Simulation summary

crystal	space group	system	method	remark	result
CoNi	Pnma	-	r2SCAN	-	volume per atom 10.6 Å3/atom
YAuSe₂	R3̄m	-	PET-OMat-S (machine-learned potential)	without LO-TO splitting	highest optical phonon frequency at Γ 241 cm^-1
PtSiP	P2₁	-	r2SCAN	-	computed band-gap energy 0.20 eV
SrIn2O4	Pnma	Sr on In's site, site 4c at 0.07 0.25 0.39	r²SCAN with HSE06 band edges	-	luminescence band width at 300 K for capture of an electron by the defect with charge 0 0.55 eV
VSeI	I4̄m2	-	r²SCAN+rVV10	-	vanadium 3d occupation number per atom 3.7; occupied V 3d band center relative to the valence band maximum -1.68 eV; selenium 4p occupation number per atom 4.5; occupied Se 4p band center relative to the valence band maximum -2.82 eV; iodine 5p occupation number per atom 5.3; occupied I 5p band center relative to the valence band maximum -3.10 eV
Ba2Cu4Sb3As	P-4m2	-	r2SCAN	-	B0 66 GPa
CuAsSe₄	C2/m	-	MS-B86bl	-	D(E) averaged from about 0.2 eV below to about 0.2 eV above EF 0.491 states/eV per atom
As₂Te₂.₆₆₇Se₀.₃₃₃	C2/m	substitutionally disordered alloy	HSE06	-	computed band-gap energy 0.78 eV